DFT results

- zinc-blende AlAs (space group F-43m), Al vacancy: HSE (remark: v_Al(+1) can rearrange into a lower defect; v_Al can rearrange into a lower defect; shallow levels aren't counted) highest stable charge state 1 e
- ScHf4Ti (space group Amm2), -1.2% biaxial strain in the (100) plane: TM mean atomic volume 21 Å^3/atom
- ZrTe2S6 (space group C2/m), -2% biaxial strain in the (001) plane: HSE06+D3(BJ) lowest ω_opt(Γ) (< 0 if imaginary) -77.75 cm^-1
- Ge4Se3S (space group Pmn21), Se vacancy, site 4b at 0.25 0.27 0.95: DD-RSH-CAM (remark: further charges may be stable; By its imaginary polar vibration the perfect crystal would distort at 0 K, and these numbers are for the undistorted form) (0/2+) thermodynamic transition level above the valence band edge 0.37 eV, (0/2+) thermodynamic transition level below the conduction band edge 0.65 eV
- NaRa2NpO6 (space group Fm-3m): r2SCAN shifted to the HSE06 gap direct absorption edge (α = 10 μm⁻¹) 4.24 eV, optical absorption coefficient for vertical transitions at a wavelength of 589 nm 0.00 per μm, ideal solar cell efficiency for a 0.5 μm thick absorber with direct absorption only 0.7 %
- amorphous Al40O60 (at.%), point defect Sb_{Al}: HSE (remark: this method missed its lab check; a learned potential made the glass) standard deviation of the vertical +2 → +1 trap level above the valence band edge, taken over sites 0.38 eV, standard deviation of the vertical +1 → +2 trap level above the valence band edge, taken over sites 0.27 eV, standard deviation of the vertical +1 → 0 trap level above the valence band edge, taken over sites 0.17 eV, standard deviation of the vertical 0 → +1 trap level above the valence band edge, taken over sites 0.56 eV, standard deviation of the vertical -1 → 0 trap level above the valence band edge, taken over sites 0.54 eV
- Nb2NiSi2 (space group C2/m): r²SCAN modulus of rigidity 115 GPa, modulus of elasticity 292 GPa, Poisson ratio 0.27, theoretical density 7.04 g cm⁻³, bulk modulus 213 GPa, A^U 0.18
- CaHfNbIr2 (space group I-4m2): r²SCAN Ca-site Vzz 1.70 ×10²¹ V/m², Ca quadrupolar asymmetry parameter ηQ 0.00, magnitude of the Ca quadrupole coupling constant 1.67 MHz, frequency of the uppermost Ca NQR line 0.359 MHz, Hf quadrupolar asymmetry parameter ηQ 0.00